First-principles data

Task: estimate the MACE-MPA-0+D3(BJ) (machine-learned potential) result for a 2D form of MgIn2Se4 [R-3m] (layer count 2).
Answer: cleaving energy 0.3 J/m^2

Task: estimate the r²SCAN+rVV10 result for a sheet of SnO [Pmn21] (4 layers).
Answer: cleaving energy 0.4 J/m^2